Simulation summary

formula	space group	case	theory	E_vac − E_VBM [eV]
NaInS2 (10-14) surface	R-3m	-	DFT-r2SCAN	5.6
Tl4SrMn3F12 (100) surface	Im-3m	outermost layer SrMn3F8, subsurface F, from the bulk band edges	r²SCAN+U	4.4
MgZn3S4 (210) surface	P-43m	outermost layer Mg (out of MgZn), subsurface half a layer of S, half a layer of Zn and 2 S, from the bulk band edges	DFT-HSE06	6.8
Ca2ZrTiGe2O10	P-1	(10-1) surface, ending in O over Ti, from the bulk band edges	DFT-HSE06	7.9